[r²SCAN+D4] monoclinic TaSeS₂ in P2₁/m: energy cost of exfoliation per unit area (ΔE_exf) = 20.6 meV/Å², exfoliation energy excluding the vdW contribution = 6.6 meV/Å²